Calculated properties

- rhombohedral Ba3Pb2Cl10 in R-3m, no. 166: r2SCAN+rVV10 hole mass (in the ab plane) 2.1 m_e
- crystalline Pt gate on HfSiO4, interfacial oxygen 7 nm⁻²: r2SCAN with HSE06 band edges (remark: a learned potential made the glass; doubtful) hole barrier 1.934 eV